crystal  space group  theory  result
Ag₇CmNbV₇O₈F₃₂  #1  r2SCAN  cell volume 738.6 Å³; number of atoms in the cell 56
Cs₅Sr₂Sb₃ (cesium strontium antimonide)  #139  PBEsol  cell volume (Z = 2) 935.2 Å³
Co-Ni-Ag compound Co₂NiAg  #139  PBEsol  cell volume 95.80 Å³; number of atoms in the cell 8
ZnCdHg2S4  I-4  HSE06  cell volume 386.8 Å³; number of formula units Z 2; volume per atom 24.18 Å³
Zr2InN  R-3m  PBEsol  cell volume (hexagonal axes) 204.5 Å³; number of formula units Z 3
In₃P₂Sb  #139  MACE-MPA-0 (machine-learned potential)  cell volume 284.7 Å³; number of atoms in the cell 12; volume per atom 23.73 Å³
La-Co-Ru compound LaCo₄Ru  #65  PBEsol  cell volume 172.8 Å³; number of atoms in the cell 12
CoSc2O  R-3m  PET-OMat-S (machine-learned potential)  cell volume (hexagonal axes) 173.6 Å³; number of atoms in the cell 12
rhombohedral LaOF  -  vdW-DF3-opt2  cell volume (hexagonal axes) 285.6 Å³; number of atoms in the cell 18
Ti-Mo-Ni-Pd compound Ti₈Mo₂NiPd  #139  PBEsol  cell volume 366.3 Å³; number of atoms in the cell 24
Ag-Sn compound Ag₆Sn  #166  PET-OMat-S (machine-learned potential)  cell volume (hexagonal axes) 395.0 Å³; number of formula units Z 3
BiZn(OH)Te2·5H2O  Cm  optB86b-vdW  cell volume (42 atoms) 582.5 Å³; volume per atom 13.87 Å³
Sc₄C₃ (scandium carbide)  #220  r2SCAN  cell volume 373.8 Å³; number of atoms in the cell 28
YZrAsS₅  #19  r²SCAN+rVV10  cell volume (32 atoms) 657.0 Å³; volume per atom 20.53 Å³
Ta2GaSb3  P-4m2  r2SCAN  cell volume (Z = 1) 122.2 Å³; volume per atom 20.37 Å³
Zn₂N (zinc nitride)  #166  LDA  cell volume (hexagonal axes, Z = 3) 100.7 Å³
BeZnSi₂As₄  #82  PET-MAD-S 1.6 (machine-learned potential)  cell volume 323.6 Å³; number of atoms in the cell 16; volume per atom 20.23 Å³
ScSbSeTe₂  #8  PET-OMAD-S+D3(BJ) (machine-learned potential)  cell volume (Z = 4) 498.2 Å³; volume per atom 24.91 Å³
Co-Pt compound Co₃Pt₅  #25  SevenNet-0 (machine-learned potential)  cell volume 114.5 Å³; number of formula units Z 1
Nb-Au compound Nb₂Au  #129  r²SCAN+SOC  cell volume (Z = 2) 106.6 Å³
Na₃LaI₃Br₃  #146  r²SCAN+rVV10  cell volume (hexagonal axes, Z = 3) 1053 Å³
La-Ru-Rh-Ir compound La₆RuRhIr₂  #146  r2SCAN  cell volume (hexagonal axes, 30 atoms) 884.1 Å³
Sr₃BaS₄ (strontium barium sulfide)  #123  r2SCAN  cell volume (8 atoms) 233.1 Å³; volume per atom 29.13 Å³
LiBaAl3  I4mm  PBEsol  cell volume 232.1 Å³; number of atoms in the cell 10
LiF  Fm-3m  MACE-MPA-0+D3(BJ) (machine-learned potential)  cell volume 65.60 Å³; number of formula units Z 4
InSi₅ (indium silicide)  #123  BEEF-vdW  cell volume 103.4 Å³; number of atoms in the cell 6
CoGeIrO₆  #163  r²SCAN+U  cell volume 187.6 Å³; number of formula units Z 2; volume per atom 10.42 Å³
Tb₂MgNi₆Al₈Si  #65  PBEsol  cell volume (Z = 2) 538.6 Å³
Pd4Cu4Au  I4/mmm  r2SCAN  cell volume 248.2 Å³; number of formula units Z 2
RuRhAl2  Fm-3m  PBE  cell volume (16 atoms) 215.5 Å³; volume per atom 13.47 Å³
rhombohedral CsGeBr3  R3m  r²SCAN+rVV10  cell volume (hexagonal axes) 522.6 Å³; number of atoms in the cell 15
Rh-Cu-Zn compound RhCu₂Zn₃  #123  PBEsol  cell volume 75.66 Å³; number of atoms in the cell 6